First-principles data

Within r2SCAN, Al$_2$Cu$_4$MnSc [P4/mmm, #123] is found to have an E_above_hull of 41 meV/atom, an E$_{coh}$ of 4.05 eV per atom, a total density of states (TDOS) at E$_F$ of 0.31 per eV per atom, a bare Sommerfeld coefficient of 5.92 mJ/(mol K²) and a crystallographic density D$_x$ of 6.12 g/cm³.

Within r2SCAN, YAlGe [I4/mmm] is found to have an E_above_hull of 29 meV/atom, an E$_{coh}$ of 4.56 eV per atom, a total density of states (TDOS) at E$_F$ of 0.41 per eV per atom, a bare Sommerfeld coefficient of 2.94 mJ/(mol K²) and a crystallographic density D$_x$ of 5.15 g/cm³.

Within r2SCAN, HfCa$_2$O$_4$ [Pbam, #55] is found to have a heat capacity C$_v$ at 50 K of 16.8 J/(mol K), a heat capacity C$_v$ at 100 K of 53.9 J/(mol K), a heat capacity C$_v$ at 200 K of 112.0 J/(mol K), a heat capacity C$_v$ at 298 K of 139.3 J/(mol K), a heat capacity C$_v$ at 600 K of 164.5 J/(mol K) and a heat capacity C$_v$ at 1000 K of 170.8 J/(mol K).

Fe3Co [Cmmm] was studied in r2SCAN, where its S$_{vib}$ at 50 K equals 2.8 J/(mol K), its S$_{vib}$ at 100 K equals 20.0 J/(mol K), its S$_{vib}$ at 200 K equals 63.2 J/(mol K), its S$_{vib}$ at 298 K equals 97.2 J/(mol K), its S$_{vib}$ at 600 K equals 162.8 J/(mol K) and its S$_{vib}$ at 1000 K equals 212.8 J/(mol K).

Na$_2$HPO$_4$·H$_2$O [P$\bar{1}$, #2] was studied in r2SCAN, where its heat capacity C$_v$ at 50 K equals 29 J/(mol K), its heat capacity C$_v$ at 100 K equals 77 J/(mol K), its heat capacity C$_v$ at 200 K equals 130 J/(mol K), its heat capacity C$_v$ at 298 K equals 162 J/(mol K), its heat capacity C$_v$ at 600 K equals 212 J/(mol K) and its heat capacity C$_v$ at 1000 K equals 239 J/(mol K).

Within r2SCAN, LaRuGe [P4/nmm] is found to have a heat capacity C$_v$ at 50 K of 26.7 J/(mol K), a heat capacity C$_v$ at 100 K of 52.2 J/(mol K), a heat capacity C$_v$ at 200 K of 67.5 J/(mol K), a heat capacity C$_v$ at 298 K of 71.4 J/(mol K), a heat capacity C$_v$ at 600 K of 74.1 J/(mol K) and a heat capacity C$_v$ at 1000 K of 74.4 J/(mol K).

Y4CuO7 [C2/m] was studied in PBEsol+DMFT (remark: doubtful: the run may have ended in a false, metastable or unconverged electronic or spin state), where its linear specific heat coefficient γ equals 3.71 mJ/(mol K²).

Within r2SCAN, ordered Mg$_{1.5}$Zn$_{2.5}$Ga [C2/c, #15] is found to have an E_above_hull of 131 meV/atom, an E$_{coh}$ of 1.83 eV per atom, a total density of states (TDOS) at E$_F$ of 0.27 per eV per atom, a bare Sommerfeld coefficient of 3.15 mJ/(mol K²) and a crystallographic density D$_x$ of 5.20 g/cm³.

CoNb2S6 [P-1] was studied in r²SCAN+rVV10, where its E_above_hull equals 76 meV/atom, its E$_{coh}$ equals 5.03 eV per atom, its total density of states (TDOS) at E$_F$ equals 0.13 per eV per atom, its bare Sommerfeld coefficient equals 2.70 mJ/(mol K²) and its crystallographic density D$_x$ equals 4.24 g/cm³.

Cr$_2$Zr$_2$CN$_3$ [Imm2, #44] was studied in PBEsol+DMFT, where its linear specific heat coefficient γ equals 24.096 mJ/(mol K²).

sodium yttrium sulfide (NaYS2) [R$\bar{3}$m, #166] was studied in r2SCAN, where its heat capacity C$_v$ at 50 K equals 21.2 J/(mol K), its heat capacity C$_v$ at 100 K equals 57.2 J/(mol K), its heat capacity C$_v$ at 200 K equals 84.8 J/(mol K), its heat capacity C$_v$ at 298 K equals 92.8 J/(mol K), its heat capacity C$_v$ at 600 K equals 98.0 J/(mol K) and its heat capacity C$_v$ at 1000 K equals 99.2 J/(mol K).

Within r2SCAN, Au7Ge [Fm-3m] is found to have an E_above_hull of 82 meV/atom, an E$_{coh}$ of 3.40 eV per atom, a total density of states (TDOS) at E$_F$ of 0.25 per eV per atom, a bare Sommerfeld coefficient of 4.72 mJ/(mol K²), a crystallographic density D$_x$ of 17.07 g/cm³ and a ΔH$_f$ (incl. SOC) of 0.085 eV per atom.

Al-Si-B-O glass (cation ratio Al:Si:B = 55:40:5) was studied in r²SCAN+rVV10 (remark: a learned potential made the glass), where its phonon entropy S$_{ph}$ (T = 300 K) equals 1.65 k_B per atom and its ZPVE equals 98.8 meV/atom.

Hf3NbAl2C2 [P3m1] was studied in r2SCAN, where its E_above_hull equals 57 meV/atom, its E$_{coh}$ equals 6.72 eV per atom, its total density of states (TDOS) at E$_F$ equals 0.30 per eV per atom, its bare Sommerfeld coefficient equals 5.68 mJ/(mol K²), its crystallographic density D$_x$ equals 9.18 g/cm³ and its ΔH$_f$ (incl. SOC) equals -0.728 eV per atom.

Within r2SCAN, ZnScSb$_2$ [Cm, #8] is found to have an E_above_hull of 160 meV/atom, an E$_{coh}$ of 3.08 eV per atom, a total density of states (TDOS) at E$_F$ of 0.41 per eV per atom, a bare Sommerfeld coefficient of 3.88 mJ/(mol K²), a crystallographic density D$_x$ of 6.51 g/cm³ and a ΔH$_f$ (incl. SOC) of -0.438 eV per atom.

Within r²SCAN+rVV10, Hf-Ba-Sc-O glass (cation ratio Hf:Ba:Sc = 60:35:5) (remark: a learned potential made the glass) is found to have a phonon entropy S$_{ph}$ (T = 300 K) of 2.92 k_B per atom and a ZPVE of 58.9 meV/atom.

Within PBEsol+DMFT, Al$_3$In$_2$RhY$_3$ [P$\bar{6}$2m, #189] is found to have a linear specific heat coefficient γ of 9.972 mJ/(mol K²).

Within r²SCAN+U, SrLa3Mn3CrO12 [R3] is found to have a S$_{vib}$ at 50 K of 28 J/(mol K), a S$_{vib}$ at 100 K of 106 J/(mol K), a S$_{vib}$ at 200 K of 278 J/(mol K), a S$_{vib}$ at 298 K of 424 J/(mol K), a S$_{vib}$ at 600 K of 732 J/(mol K) and a S$_{vib}$ at 1000 K of 978 J/(mol K).

Within r2SCAN, SrRh2(P2O7)2 [P-1] is found to have a heat capacity C$_v$ at 50 K of 48 J/(mol K), a heat capacity C$_v$ at 100 K of 128 J/(mol K), a heat capacity C$_v$ at 200 K of 254 J/(mol K), a heat capacity C$_v$ at 298 K of 334 J/(mol K), a heat capacity C$_v$ at 600 K of 449 J/(mol K) and a heat capacity C$_v$ at 1000 K of 494 J/(mol K).

Within PBEsol, harmonic, at constant volume, La$_2$SbTe [R$\bar{3}$m, #166] is found to have a constant-volume heat capacity at 298 K (PBEsol, harmonic approximation) of 97.6 J/(mol K).

Within r2SCAN, SnPd$_2$Y$_2$ [Cmmm, #65] is found to have an E_above_hull of 17 meV/atom, an E$_{coh}$ of 4.89 eV per atom, a total density of states (TDOS) at E$_F$ of 0.44 per eV per atom, a bare Sommerfeld coefficient of 5.20 mJ/(mol K²), a crystallographic density D$_x$ of 7.59 g/cm³ and a ΔH$_f$ (incl. SOC) of -0.943 eV per atom.

protactinium dicarbide (PaC2) [I4/mmm, #139] was studied in r²SCAN, quasi-harmonic to first order, at constant pressure, with the electrons' part, if any, where its heat capacity at constant pressure at room temperature (r2SCAN) equals 58.8 J/(mol K).

Within r2SCAN, AlFe$_6$Ge [Cmmm, #65] is found to have an E_above_hull of 6 meV/atom, an E$_{coh}$ of 4.56 eV per atom, a total density of states (TDOS) at E$_F$ of 0.40 per eV per atom, a bare Sommerfeld coefficient of 7.44 mJ/(mol K²) and a crystallographic density D$_x$ of 7.43 g/cm³.

Pd$_3$RhBa$_2$Ge$_4$ [P$\bar{4}$m2, #115] was studied in r2SCAN, where its E_above_hull equals 72 meV/atom, its E$_{coh}$ equals 4.41 eV per atom, its total density of states (TDOS) at E$_F$ equals 0.59 per eV per atom, its bare Sommerfeld coefficient equals 13.8 mJ/(mol K²) and its crystallographic density D$_x$ equals 7.82 g/cm³.